r²SCAN predicts that Pd3Ag2Au6 (C2/m, no. 12) has a mean atoms-in-molecules (AIM) basin volume for Pd of 15.6 Å^3, a mean atoms-in-molecules (AIM) basin volume for Ag of 15.0 Å^3 and a mean atoms-in-molecules (AIM) basin volume for Au of 17.8 Å^3.
r2SCAN+rVV10 predicts that PdTe4 (P21/c, no. 14) has a net magnetization of 0.00 μB per atom.
r2SCAN+rVV10 gives BaCdO2 (Pnma) a formation energy per atom of -2.12 eV per atom.
r2SCAN+rVV10 shifted to the HSE06 gap predicts that C6H14MgN8O14 (P-1, no. 2) has a real part of the refractive index at 589 nm with the electric field 35° off the b axis of 1.48, a RI at 589 nm (vibration direction 38° from a) of 1.97 and a refractive index (589 nm, 18° from c) of 2.02.
r²SCAN gives Ca3Ge (Cmcm, no. 63) (remark: metallic, and in good metals electrons carry most of the heat) a K/μ of 1.54, a longitudinal acoustic velocity of 4.65 km s⁻¹, a shear-wave speed cs of 2.74 km s⁻¹, a Debye sound velocity vD of 3.04 km s⁻¹, a Debye temperature θD of 282 K and a κL,min of 0.55 W m⁻¹ K⁻¹.
r2SCAN+SOC predicts that Na2CdSTe (P3m1, no. 156) has a mh* (harmonic average over directions) of 0.317 m_e.
HSE predicts that FrCu3SeS (P3m1, no. 156) has a theoretical band gap of 2.63 eV.
r²SCAN gives Ba2Cu5Al5 (Amm2, no. 38) a Ba 5d projected DOS at the Fermi level (states/eV per Ba atom) of 0.58, a Cu 3d projected DOS at the Fermi level (states/eV per Cu atom) of 0.066 and an Al 3p projected DOS at the Fermi level (states/eV per Al atom) of 0.28.